Simulation summary

## NaYBe13Se15 (P-6c2)
HSE results
cell volume (60 atoms): 1053 Å³

## Er2Mn6P3 (I41/amd)
GGA-PBE results
cell volume: 635.4 Å³
number of formula units Z: 4

## CaAlBiO (P63mc)
r²SCAN results
cell volume V (Z = 2): 180.6 Å³
volume per atom: 22.58 Å³

## ZnPtO3 (R-3)
r²SCAN results
cell volume V (hexagonal axes, 30 atoms): 325.5 Å³
volume per atom: 10.85 Å³